Computed values

Q: What does r2SCAN+rVV10 give for monoclinic BeCs2Br4 (P21/m, no. 11)?
A: The electron effective mass is 0.36 m_e.